Calculated properties

Crystal	Space group	Case	Method	Result	experiment
Ni3C	Pnma	-	r²SCAN	principal component of the electric field gradient at the carbon site 0.92 ×10²¹ V/m²; (V_xx − V_yy)/V_zz at the C site 0.91	-
orthorhombic AsGe₂Ni₈	Immm	-	r²SCAN	As 4s orbital occupancy per atom 1.6; centroid of the occupied As 4s PDOS (E_F = 0) -12.91 eV; As 4p orbital occupancy per atom 3.8; centroid of the occupied As 4p PDOS (E_F = 0) -5.70 eV	-
pyrite FeS₂	-	-	r²SCAN	G 145 GPa; Young's modulus (Y) 332 GPa; Poisson's ratio ν 0.14; crystal density 5.05 g/cm^3; K 155 GPa; A^U 0.24	shear modulus 125.8 GPa (pyrite), Young's modulus 299.9 GPa (pyrite), Poisson's ratio 0.15 (pyrite), density 5.02 g/cm³ (pyrite, specific gravity), bulk modulus 142.7 GPa (pyrite, 298 K, adiabatic, from single-crystal constants)
rhombohedral Al₂Mg₃Se₆	R3̄m	-	r²SCAN	cell volume per atom 23.1 A^3/atom	-
zinc-blende AlAs	-	calcium interstitial migration, q = +2	r²SCAN	migration energy for three-dimensional diffusion 1.50 eV	-
tetragonal Co₂P₂Y	P4/nmm	-	r²SCAN	DOS near E_F (about ±0.2 eV) 0.448 states/eV per atom; spin polarization around the Fermi energy -0.46 %; maximum spin magnetic moment on a single atom 0.808 μ_B	-
La3Pd2CuIn3	P-62m	(10-10) surface, 13.2 Å film	HSE06	DOS near E_F (about ±0.2 eV) 0.593 states/eV per atom	-
hexagonal Mg₃PtSi₂Y₃	P6̄2m	-	r²SCAN	average Y Bader charge 1.61 e; average Mg Bader charge 1.47 e; average Pt Bader charge -3.99 e; average Si Bader charge -2.63 e	-
hexagonal In₂SeTe	P6₃mc	2D form, 1 layer thick	HSE06+D3	cleavage energy E_cl 0.18 J/m²	-
cristobalite-type AsBO₄	I4̄	-	r²SCAN	ΔE_f -1.82 eV/atom	-
monoclinic CaLi₂Te₄Th	P2/m	-	r2SCAN+rVV10	mean Li Bader volume 4.4 Å^3; mean Ca Bader volume 14.5 Å^3; mean Th Bader volume 23.7 Å^3; mean Te Bader volume 48.0 Å^3	-
MnFe4Pt15	P4/mmm	-	r²SCAN	net magnetic moment μ 0.00 μ_B/atom	-
monoclinic AlBaS₄Sb	P2₁/m	-	r2SCAN+rVV10	cell volume per atom 26.8 A^3/atom	-
monoclinic AsCuO₆Sb	C2/c	-	HSE06	ε_∞ 3.96; real part of the refractive index 1.99; birefringence δ 0.149; optical reflectivity at photon energies below E_g 0.110; electronic polarizability 11.6 Å³ per formula unit	-
orthorhombic C₄H₁₀N₂O₄	P2₁2₁2₁	(001) plane strained biaxially by -1.5%	EV93	electron effective mass 3.42 m0	-
monoclinic IrNi₄Ti	C2/m	-	r²SCAN	G 93.0 GPa; Young's modulus (Y) 246 GPa; Poisson's ratio ν 0.32; crystal density 11.2 g/cm^3; K 233 GPa; A^U 1.3	-